First-principles data

Q: What does DFT-LDA give for GaAlFe4B4 (C2/m) (remark: doubtful: it includes the strain energy of another functional's geometry)?
A: The energy of mixing from Fe2AlB2 and Fe2GaB2 in the Cmmm structure is -2.339 meV/atom.